DFT results

Li₃As (lithium arsenide) (space group P6₃/mmc, #194) was studied in r²SCAN, where its r2SCAN electronic dielectric constant equals 6.53.